At the DFT-LDA level, trigonal Co2 Ga2 Sn1 (#164) shows an energy of formation of -0.2 eV/atom.
According to PET-OMAD-S (machine-learned potential), triclinic Ge1 Mg4 Sb8 Sn3 (#1) has an energy of formation of -0.1 eV/atom.
At the r2SCAN meta-GGA level, rhombohedral Co1 Ni2 Sn4 (#166) shows an energy of formation of -0.1 eV/atom.
At the r2SCAN meta-GGA level, monoclinic Ag1 Ga5 Se8 (#5) shows an energy of formation of -0.7 eV/atom.